BaPtNiAs2 (I-4m2); DFT-PBEsol; volume of the conventional unit cell 206.4 Å³; number of formula units Z 2; volume per atom 20.64 Å³